First-principles data

r2SCAN+rVV10 run on MgGa₂Te₄ [I4̄], T = 600 K finished: lattice thermal conductivity within one 100 nm grain (a) = 1.2 W/(m K), lattice thermal conductivity within one 100 nm grain (b) = 1.2 W/(m K), lattice thermal conductivity within one 100 nm grain (c) = 1.7 W/(m K)
r²SCAN run on ScNbPd₂Sn₂ [Pmn2₁], T = 600 K finished: lattice thermal conductivity within one 100 nm grain (a) = 3.5 W/(m K), lattice thermal conductivity within one 100 nm grain (b) = 2.9 W/(m K), lattice thermal conductivity within one 100 nm grain (c) = 3.4 W/(m K)